Calculated properties

YScN2 [C2, no. 5] by hybrid DFT (HSE06) -> computed band gap 1.0 eV
SrCrF5 [P212121] by hybrid DFT (HSE06) -> computed band gap 5.8 eV
LaCuO3 [R-3c], -0.5% biaxial strain in the (10-10) plane by hybrid DFT (HSE06) (remark: doubtful) -> computed band gap 0.5 eV
Cr2SnTeO8 [Cmmm, no. 65] by hybrid DFT (HSE06) -> computed band gap 2.8 eV